Simulation summary

Sc6AlN7 [R-3]
functional: DFT (r2SCAN)
calculated smallest direct gap: 1.654 eV

tetragonal Cu2CdGeTe4 [I-4, no. 82], -4.5% biaxial strain in (001), no Poisson relaxation
functional: HSEsol
calculated smallest direct gap: 0.621 eV

orthorhombic Cu2SiO3 [Cmc2_1, no. 36]
functional: r2SCAN+D3(BJ)
calculated smallest direct gap: 1.585 eV

hexagonal KPbSb [P6_3mc, no. 186]
functional: DFT (PBEsol)
calculated smallest direct gap: 0.626 eV

rhombohedral ZnIn2SnO6 [R3, no. 146]
functional: r2SCAN0
calculated smallest direct gap: 4.122 eV

hexagonal lanthanum yttriate [P-6m2, no. 187], -0.8% biaxial strain parallel to (0001)
functional: hybrid DFT (HSE06)
calculated smallest direct gap: 3.522 eV
hole mass (harmonic mean over directions): 1.536 m_e
energy relative to the unstrained cell: 2.041 meV/atom
mean in-plane stress, positive in tension: -1.777 GPa

trigonal ordered LiBa0.5Sr0.5As [P-3m1, no. 164]
functional: N12
calculated smallest direct gap: 0.785 eV

rhombohedral GeZrO3 [R3m, no. 160]
functional: rSCAN
calculated smallest direct gap: 3.998 eV

tetragonal HgBe4S5 [I-4m2, no. 119], -1% uniaxial deformation along [110]
functional: hybrid DFT (HSE06)
calculated smallest direct gap: 3.068 eV

monoclinic InGa3Al2P6 [C2, no. 5]
functional: N12-SX
calculated smallest direct gap: 2.537 eV

monoclinic K2Cd2OSe2 [C2/m, no. 12], -3% biaxial strain parallel to (010)
functional: hybrid DFT (HSE06)
calculated smallest direct gap: 2.403 eV
energy relative to the unstrained cell: 8.236 meV/atom
mean in-plane stress, positive in tension: -1.759 GPa

ZnSiN2 [R-3m]
functional: hybrid DFT (HSE06)
calculated smallest direct gap: 4.322 eV

triclinic Zn3PbHg2S6 [P1, no. 1], lattice fixed to that of Zn3CdHg2S6
functional: hybrid DFT (HSE06)
calculated smallest direct gap: 2.222 eV
shear modulus (Hill average): 13.53 GPa
Young's modulus (Hill average): 38.28 GPa
Poisson's ratio (Hill average): 0.415
longitudinal speed of sound in a polycrystal: 3.906 km/s
transverse speed of sound in a polycrystal: 1.491 km/s

rhombohedral Pb2Zn3S2Se3 [R3m, no. 160]
functional: hybrid DFT (HSE06)
calculated smallest direct gap: 1.730 eV

wurtzite aluminium phosphide, -0.8% biaxial strain parallel to (0001)
functional: DFT (PBEsol)
calculated smallest direct gap: 2.444 eV
experiment: unstrained AlP (F-43m): smallest direct gap = 3.6 eV (298 K, at zone centre)

Pb2Sn2SeTe3 [C2/m], (100) surface, 14.5 Å film
functional: DFT (LDA)
calculated smallest direct gap: 0.813 eV

tetragonal Ba2HfO4 [I4/mmm, no. 139], 15 GPa
functional: revPBE0
calculated smallest direct gap: 5.883 eV

alpha-platinum(IV) oxide [P6_3mc, no. 186], -1% biaxial strain parallel to (0001)
functional: B3LYP
calculated smallest direct gap: 3.839 eV

CuCoS2 [P63/mmc]
functional: hybrid DFT (HSE06)
calculated smallest direct gap: 2.203 eV

C4H6N2Te4 [P-1], at 1 GPa
functional: HSE06+D3
calculated smallest direct gap: 1.385 eV

monoclinic Bi2In2Sb2Te9 [Cm, no. 8]
functional: HSE06+D3(BJ)
calculated smallest direct gap: 0.528 eV

orthorhombic CN6O [Pnma, no. 62], 3 GPa
functional: r2SCANh
calculated smallest direct gap: 4.445 eV
median energy of the optical transitions: 7.533 eV

monoclinic SOI2 [P2_1/m, no. 11]
functional: RS-DDH
calculated smallest direct gap: 2.067 eV